DFT results

* Al3GaP4 in Cm, no. 8: GGA-PBEsol volume of the conventional unit cell 326.1 Å³, number of formula units Z 2
* 1T-TiSe2 in P-3m1: DFT-LDA unit cell volume (Z = 1) 59.18 Å³
* Mg4Al3Ge4 in C2/m, no. 12: GGA-PBEsol cell volume 410.7 Å³, number of atoms in the cell 22
* HfZrS4 in Pmmn: GGA-PBE volume of the unit cell (12 atoms) 247.6 Å³, volume per atom 20.63 Å³
* Bi2SF4 in P-3m1: r2SCAN+rVV10 unit cell volume (7 atoms) 133.5 Å³
* CsBa4Au5 in Cmcm, no. 63: GGA-PBE cell volume (40 atoms) 1429 Å³
* MgLuCu2 in Cmcm: GGA-PBEsol cell volume (Z = 4) 289.6 Å³, volume per atom 18.10 Å³
* KNaSr2Cl6 in R3: HSE unit-cell volume (hexagonal axes, 30 atoms) 949.3 Å³, volume per atom 31.64 Å³
* YCoB4 in Pbam: GGA-PBE volume of the conventional unit cell 227.3 Å³, number of formula units Z 4
* Zn8GaO5(BO3)2(OH)3 in C2, no. 5: r2SCANh unit cell volume (56 atoms) 681.5 Å³
* W2Ru in P4/mmm, no. 123: GGA-PBEsol conventional cell volume (6 atoms) 90.33 Å³
* Be2AsI in P3m1, no. 156: PBE+D3(BJ) volume of the conventional unit cell 84.21 Å³, number of formula units Z 1